At the DFT-r2SCAN level, Rh5Sn3 (P6_3/mcm, No. 193) shows a total magnetic moment of 0.00 μB/formula unit.
According to r2SCAN+U, V4Si4O13 (P-1, No. 2) has a total spin moment of 0.00 μB/formula unit.
At the DFT-r2SCAN level, L21 Ru2NbAl shows a magnetic moment per formula unit of 0.00 μB.
According to DFT-r2SCAN, La2AcNi6B6C3 (Fmmm, No. 69) has a magnetic moment of 0.00 μB per formula unit.
At the DFT-r2SCAN level, Fe2TaIn (Fm-3m, No. 225) shows a magnetic moment of 0.00 μB per formula unit.
According to WC, La2CoCuSb4 (P-4m2) (remark: another spin order may be lower) has a net moment of 1.02 μB per formula unit.
At the DFT-PBE level, GdAuSb2 (P4/nmm) (remark: another spin order may be lower) shows a total magnetic moment of 7.06 μB per formula unit.
At the r2SCAN+rVV10 level, NaGeNbO5 (P2_1/c, No. 14) shows a magnetic moment of 0.00 μB/formula unit.